Simulation summary

[r2SCAN+U] Y2FeSbO7 in Imma: unit cell volume (44 atoms) = 536.8 Å³
[r²SCAN] La2HfN in Immm: volume of the unit cell = 207.9 Å³, number of formula units Z = 2, volume per atom = 25.99 Å³
[mBEEF] Sn3S in P6_322: cell volume V = 218.2 Å³, number of atoms in the cell = 8, volume per atom = 27.28 Å³
[PBE] ordered Hf0.5Ti0.5O2 in Pnc2: conventional cell volume (12 atoms) = 139.4 Å³
[r2SCAN+rVV10] C17H6F4I2N2O in P-1: volume of the conventional unit cell = 804.5 Å³, number of atoms in the cell = 64
[r²SCAN] Ca3B2N4 in Cmce: unit cell volume = 1558 Å³, number of formula units Z = 12, volume per atom = 14.43 Å³
[vdW-DF] Cd5ZnS4TeSe in Pm: unit cell volume (12 atoms) = 337.2 Å³
[PBEsol] KRbSrZn2Se4 in Cm: unit cell volume = 506.8 Å³, number of formula units Z = 2
[PBE] Ruddlesden-Popper Ba3Zr2S7 in P4_2/mnm: cell volume = 1300 Å³, number of atoms in the cell = 48, volume per atom = 27.08 Å³
[r2SCAN+rVV10] InAlSe2 in R3m: cell volume (hexagonal axes, 12 atoms) = 324.0 Å³
[r2SCAN+rVV10] CuO2 in Cmcm: volume of the unit cell = 113.2 Å³, number of atoms in the cell = 12
[PET-OMat-S (machine-learned potential)] YAg2Au2In in Imm2: unit cell volume = 247.0 Å³, number of atoms in the cell = 12